Simulation summary

## rhombohedral zinc thioindate (space group R3m)
r2SCAN+D3(BJ) results
unit cell volume (hexagonal axes, Z = 3): 476.1 Å³
volume per atom: 22.67 Å³

## monoclinic Al8C2S7O (space group Cm)
HSE06 results
unit cell volume: 670.3 Å³
number of atoms in the cell: 36

## monoclinic ordered Cd0.4Hg0.2Zn0.4Se0.6S0.4 (space group Cm)
PBE results
volume of the unit cell: 515.2 Å³
number of atoms in the cell: 20

## monoclinic InGa3Bi (space group C2/m)
r²SCAN results
unit cell volume (Z = 4): 475.4 Å³
volume per atom: 23.77 Å³

## tetragonal LaPt2AlGe (space group P4/nmm)
r²SCAN results
unit cell volume (Z = 2): 195.5 Å³

## monoclinic Fe3IrCd (space group P2/m)
r²SCAN results
unit cell volume (10 atoms): 139.9 Å³

## monoclinic CoGaTaS5 (space group P21/m)
r2SCAN+rVV10 results
cell volume (32 atoms): 608.3 Å³
volume per atom: 19.01 Å³

## tetragonal thorium ditelluride (space group P4/nmm)
r2SCAN+rVV10 results
unit cell volume: 193.7 Å³
number of formula units Z: 2
volume per atom: 32.29 Å³

## tetragonal W8Pt (space group I4/mmm)
PBEsol results
cell volume (18 atoms): 282.7 Å³

## orthorhombic Ge5Si (space group Imm2)
PET-MAD-S 1.6 (machine-learned potential) results
conventional cell volume: 268.8 Å³
number of atoms in the cell: 12

## trigonal AuInS2 (space group P3m1)
PBE+D3(BJ) results
unit cell volume: 98.38 Å³
number of atoms in the cell: 4
volume per atom: 24.59 Å³

## MgNi2Al (space group P4/mmm)
PBEsol results
unit cell volume: 50.81 Å³
number of atoms in the cell: 4

## tetragonal ordered Zr0.5Ti0.5O2 (space group P-4m2)
PBE results
conventional cell volume: 65.19 Å³
number of atoms in the cell: 6
volume per atom: 10.86 Å³

## tetragonal ScZrAu6 (space group P4/mmm)
PBEsol results
cell volume (8 atoms): 144.3 Å³

## hexagonal Co2AgTi (space group P-6m2)
EAM (force field) results
cell volume V (Z = 1): 57.51 Å³

## hexagonal ScMoGe (space group P-62m)
r²SCAN results
conventional cell volume (Z = 3): 157.4 Å³

## orthorhombic Cu2MnHfS4 (space group Pmc21)
r2SCAN+rVV10 results
unit cell volume: 287.4 Å³
number of atoms in the cell: 16
volume per atom: 17.96 Å³

## SiGe3 (space group Cm)
Tersoff (force field) results
cell volume V: 371.4 Å³
number of formula units Z: 4

## C15 TaCo2
r²SCAN results
volume of the conventional unit cell (24 atoms): 308.1 Å³
volume per atom: 12.84 Å³

## rhombohedral BaCu4Sb2 (space group R-3m)
r²SCAN results
unit-cell volume (hexagonal axes): 432.2 Å³
number of formula units Z: 3

## orthorhombic TlGaSeTe (space group Fmmm)
PBE results
volume of the unit cell (32 atoms): 963.5 Å³

## hexagonal molybdenum monophosphide
PET-OMat-S (machine-learned potential) results
unit cell volume (2 atoms): 28.99 Å³
volume per atom: 14.49 Å³

## monoclinic Sc5C2 (space group C2/m)
r²SCAN results
volume of the unit cell: 1578 Å³
number of atoms in the cell: 84

## monoclinic elemental sulfur (space group C2/c)
r2SCAN+D3(BJ) results
volume of the conventional unit cell (8 atoms): 196.2 Å³